Simulation summary

crystal & symmetry & method & result \\
\hline
triclinic MgCr$_2$O$_{10}$P$_2$ & P1 & r2SCAN+U & Bader volume averaged over Mg sites 5.0 Å^3; Bader volume averaged over Cr sites 6.8 Å^3; Bader volume averaged over P sites 2.8 Å^3; Bader volume averaged over O sites 14.1 Å^3 \\
orthorhombic Au$_3$Pd$_2$Mg$_3$ & Pmmm & DFT-r2SCAN & Bader volume averaged over Mg sites 5.6 Å^3; Bader volume averaged over Pd sites 21.8 Å^3; Bader volume averaged over Au sites 23.8 Å^3 \\
rhombohedral GaCu$_{18}$ & R$\bar{3}$ & DFT-r2SCAN & Bader volume averaged over Cu sites 11.5 Å^3; Bader volume averaged over Ga sites 12.4 Å^3 \\
rhombohedral ordered Cs$_{0.125}$Rb$_{0.375}$K$_{0.5}$Br & R$\bar{3}$m & r2SCAN+rVV10 & Bader volume averaged over Cs sites 38.9 Å^3; Bader volume averaged over Rb sites 29.8 Å^3; Bader volume averaged over K sites 22.4 Å^3; Bader volume averaged over Br sites 48.5 Å^3 \\
Dy4Ni13C4 & Cmmm & DFT-r2SCAN & Bader volume averaged over Dy sites 15.1 Å^3; Bader volume averaged over Ni sites 12.8 Å^3; Bader volume averaged over C sites 9.3 Å^3 \\
monoclinic UBa$_2$Cs$_3$Te$_6$ & C2/m & r2SCAN+rVV10 & Bader volume averaged over Cs sites 42.2 Å^3; Bader volume averaged over Ba sites 30.0 Å^3; Bader volume averaged over U sites 22.4 Å^3; Bader volume averaged over Te sites 54.5 Å^3 \\
rhombohedral Rh$_3$PdNa$_3$S$_8$ & R$\bar{3}$m & DFT-r2SCAN & Bader volume averaged over Na sites 9.3 Å^3; Bader volume averaged over Pd sites 14.2 Å^3; Bader volume averaged over Rh sites 14.2 Å^3; Bader volume averaged over S sites 24.6 Å^3 \\
trigonal AgPdSr$_6$ & P$\bar{3}$1c & DFT-r2SCAN & Bader volume averaged over Sr sites 38.1 Å^3; Bader volume averaged over Pd sites 65.8 Å^3; Bader volume averaged over Ag sites 69.1 Å^3 \\
MgMnAu2O6 & C2/c & r2SCAN+U & Bader volume averaged over Mg sites 4.5 Å^3; Bader volume averaged over Mn sites 6.9 Å^3; Bader volume averaged over Au sites 16.5 Å^3; Bader volume averaged over O sites 12.1 Å^3 \\
tetragonal InTi$_2$HfC & P4/mmm & DFT-r2SCAN & Bader volume averaged over Hf sites 15.1 Å^3; Bader volume averaged over Ti sites 11.7 Å^3; Bader volume averaged over In sites 28.3 Å^3; Bader volume averaged over C sites 14.5 Å^3 \\
monoclinic AgIr$_2$Ca$_8$ & Cm & DFT-r2SCAN & Bader volume averaged over Ca sites 19.0 Å^3; Bader volume averaged over Ir sites 59.3 Å^3; Bader volume averaged over Ag sites 57.6 Å^3 \\
monoclinic NiZr$_2$Si & P2$_1$/m & DFT-r2SCAN & Bader volume averaged over Zr sites 15.1 Å^3; Bader volume averaged over Ni sites 18.6 Å^3; Bader volume averaged over Si sites 21.1 Å^3 \\
TiWCr2 & Fm-3m & DFT-r2SCAN & Bader volume averaged over Ti sites 9.7 Å^3; Bader volume averaged over W sites 20.1 Å^3; Bader volume averaged over Cr sites 12.9 Å^3 \\
monoclinic In$_5$I$_5$Br & C2/m & r2SCAN+rVV10 & Bader volume averaged over In sites 28.9 Å^3; Bader volume averaged over I sites 48.9 Å^3; Bader volume averaged over Br sites 37.2 Å^3 \\
Ca4RhO6 & R-3c & DFT-r2SCAN & Bader volume averaged over Ca sites 11.6 Å^3; Bader volume averaged over Rh sites 10.4 Å^3; Bader volume averaged over O sites 13.6 Å^3 \\
monoclinic GaNi$_4$Mn & C2/m & DFT-r2SCAN & Bader volume averaged over Mn sites 10.3 Å^3; Bader volume averaged over Ni sites 11.6 Å^3; Bader volume averaged over Ga sites 11.6 Å^3 \\
hexagonal RhLaTe & P6$_3$/mmc & DFT-r2SCAN & Bader volume averaged over La sites 22.1 Å^3; Bader volume averaged over Rh sites 23.4 Å^3; Bader volume averaged over Te sites 28.2 Å^3 \\
monoclinic Fe$_2$LaSrO$_6$ & P2$_1$/m & r2SCAN+U & Bader volume averaged over Sr sites 15.5 Å^3; Bader volume averaged over La sites 17.2 Å^3; Bader volume averaged over Fe sites 6.9 Å^3; Bader volume averaged over O sites 11.9 Å^3 \\
TiCrSi2 & Pbam & DFT-r2SCAN & Bader volume averaged over Ti sites 10.0 Å^3; Bader volume averaged over Cr sites 11.1 Å^3; Bader volume averaged over Si sites 16.1 Å^3 \\
tetragonal CuCa$_2$LiN$_2$ & P4$_2$/mnm & DFT-r2SCAN & Bader volume averaged over Li sites 3.6 Å^3; Bader volume averaged over Ca sites 13.5 Å^3; Bader volume averaged over Cu sites 21.0 Å^3; Bader volume averaged over N sites 19.8 Å^3 \\
Ag5Zn3 & P4/mmm & DFT-r2SCAN & Bader volume averaged over Ag sites 17.6 Å^3; Bader volume averaged over Zn sites 13.3 Å^3 \\
monoclinic AuBaGeTe$_3$ & P2$_1$/m & r2SCAN+rVV10 & Bader volume averaged over Ba sites 28.2 Å^3; Bader volume averaged over Au sites 23.0 Å^3; Bader volume averaged over Ge sites 18.9 Å^3; Bader volume averaged over Te sites 38.8 Å^3 \\
V3CAs & Cmcm & DFT-r2SCAN & Bader volume averaged over V sites 9.9 Å^3; Bader volume averaged over C sites 10.9 Å^3; Bader volume averaged over As sites 19.4 Å^3 \\
monoclinic AcSBr & P2$_1$/c & r2SCAN+rVV10 & Bader volume averaged over Ac sites 25.2 Å^3; Bader volume averaged over S sites 31.7 Å^3; Bader volume averaged over Br sites 39.7 Å^3 \\